DFT results

DFT (r2SCAN) predicts that cubic titanium monohydride (TiH) [Fm-3m, #225] has a formation energy of -0.4 eV/atom. DFT (r2SCAN) gives hexagonal TiRhAl2 intermetallic [P-6m2, #187] a formation energy of -0.6 eV/atom. r2SCAN+rVV10 predicts that rhombohedral Bi2Sb2Te3Se3 [R3m, #160] has a formation energy of -0.3 eV/atom. DFT (r2SCAN) gives orthorhombic holmium nickel carbide (HoNiC2) [Amm2, #38] a formation energy of -0.5 eV/atom. DFT (r2SCAN) predicts that NbVSi [Pnma] has a formation energy of -0.7 eV/atom. DFT (PBE) gives cubic AuSn3 intermetallic [Pm-3m, #221] a formation energy of 0.0 eV/atom. DFT (r2SCAN) gives Rh2Au6Ga3 [Immm] (no spin) a formation energy of -0.3 eV/atom. DFT (PBEsol) predicts that orthorhombic strontium beryllium chromium nitride (Sr2BeCrN4) [Cmc21, #36] has a formation energy of -1.0 eV/atom.